Simulation summary

With r2SCAN+U, we obtain for LiCo(SO4)2 (P-4) a largest atomic moment of 2.86 μB, a magnetisation of 0.00 T and a lead of parallel spins over the best other order of -3 meV per magnetic atom.